Calculated properties

formula & space group & case & theory & band gap of the paramagnetic state from DMFT [eV] & mass renormalisation factor within DMFT & γ per formula unit (DMFT) [mJ/(mol K²)] & max. long-lived local moment m$_{z}$ (DMFT, PM phase) [μB] & largest DMFT instantaneous on-site magnetic moment (z component) [μB] \\
\hline
monoclinic nickel sulfide (NiS$_{4}$) & P2/m, No. 10 & double counting: fixed, kelvin: 600 & PBEsol+DMFT at 600 K with a fixed double counting, paramagnetic & 0.0 & 1.3 & 8.8 & 0.2 & 1.11 \\